Calculated properties

Task: estimate the PBEsol result for TaAuCo (P63/mmc).
Answer: lowest optical phonon frequency at Γ (imaginary shown as negative) -59.30 cm^-1

Q: What does r2SCAN give for 10H-ZnS?
A: The n (E ⊥ c) is 2.328 and the refractive index for polarisation parallel to the c-axis is 2.331.
Experimentally, ZnS (hexagonal, P63mc) has a refractive index of 2.35 (at 633 nm, in the basal plane) and a refractive index of 2.36 (at 633 nm, along c).

Task: estimate the HSE03 result for Ti$_6$ZrHf$_2$CN$_2$ (Cm, no. 8).
Answer: calculated E$_{gap}$ 0.00 eV

Task: estimate the r2SCAN result for LuZn8Co15S32 (R3m).
Answer: shear modulus of elasticity 55 GPa and elastic modulus 140 GPa

Task: estimate the r2SCAN result for CdK$_4$O$_3$ (Imm2, no. 44).
Answer: ion-clamped dielectric constant (r²SCAN) 3.27

Task: estimate the r2SCAN result for Zn$_3$Mo$_3$N (Fd$\bar{3}$m, no. 227).
Answer: nearest-neighbour Mo–N distance 2.13 angstrom and Zn–Zn nearest-neighbor distance 2.44 angstrom

Task: estimate the BEEF-vdW result for PdCd$_3$ (I4/mmm, no. 139).
Answer: density of electronic states g(E) within roughly 0.2 eV on either side of the Fermi level 0.310 states/eV per atom, average band velocity magnitude at E$_F$ 10.35 10⁵ m/s, directionally averaged bare plasma frequency 7.231 eV, bare in-plane plasma frequency ω$_p$,ab 7.741 eV, ħω_p,c 6.086 eV and directionally averaged resistivity–mean free path product 11.01 10⁻¹⁶ Ω m²

Task: estimate the r2SCAN+rVV10 result for PaNaBr$_4$ (C2/m, no. 12).
Answer: hole effective mass along the b axis 1.5 m_e